DFT results

Task: estimate the DFT-r2SCAN result for AlGa3In2P6 (space group P3m1, trigonal).
Answer: unit cell volume (Z = 1) 265.1 Å³

Q: What does DFT-r2SCAN give for B3In2N3P2 (space group Cm, monoclinic)?
A: The volume of the conventional unit cell is 235.1 Å³ and the number of formula units Z is 2.

Task: estimate the r²SCAN+D3(BJ) result for BaCaHN (space group P63mc, hexagonal).
Answer: cell volume 153.4 Å³ and number of formula units Z 2

Q: What does DFT-PBEsol give for HfO3Sr (space group P4mm, tetragonal)?
A: The unit cell volume is 69.41 Å³, the number of atoms in the cell is 5 and the volume per atom is 13.88 Å³.

Task: estimate the SevenNet-l3i5+D3(BJ) (machine-learned potential) result for AgH4SbO4 (space group P2/m).
Answer: cell volume 105.3 Å³ and number of atoms in the cell 10

Task: estimate the DFT-r2SCAN result for PrCuGe3 (space group Cmmm).
Answer: volume of the conventional unit cell (20 atoms) 394.2 Å³

Q: What does r²SCAN+rVV10 give for BeF4Li2 (space group Cmcm, orthorhombic)?
A: The unit-cell volume is 250.0 Å³, the number of atoms in the cell is 28 and the volume per atom is 8.930 Å³.

Task: estimate the r²SCAN+rVV10 result for GaIn4N5 (space group I-4m2, tetragonal).
Answer: cell volume V 291.3 Å³ and number of formula units Z 2

Q: What does DFT-r2SCAN give for Ti2NbWC4 (space group Cmmm)?
A: The conventional cell volume is 166.9 Å³ and the number of formula units Z is 2.

Task: estimate the DFT-r2SCAN result for NaPb3 (space group P4/mmm).
Answer: unit cell volume 116.9 Å³ and number of atoms in the cell 4

Q: What does DFT-r2SCAN give for NaO3Ta (space group Cmcm, orthorhombic)?
A: The unit-cell volume (Z = 8) is 471.9 Å³.

Q: What does DFT-r2SCAN give for CSi (space group R-3m, rhombohedral)?
A: The unit cell volume (hexagonal axes, 60 atoms) is 627.6 Å³.

Task: estimate the DFT-PBEsol result for FePd9Ti2 (space group P4/mmm, tetragonal).
Answer: unit cell volume 172.0 Å³ and number of formula units Z 1

Q: What does DFT-HSE06 give for AsCu2Pd6S (space group P2, monoclinic)?
A: The unit cell volume (10 atoms) is 147.7 Å³ and the volume per atom is 14.77 Å³.

Task: estimate the DFT-r2SCAN result for I4K2Mg (space group I4/mmm, tetragonal).
Answer: volume of the unit cell 589.7 Å³, number of formula units Z 2 and volume per atom 42.12 Å³

Task: estimate the DFT-PBEsol result for H2HfTe (space group I4mm, tetragonal).
Answer: unit cell volume 116.1 Å³, number of formula units Z 2 and volume per atom 14.51 Å³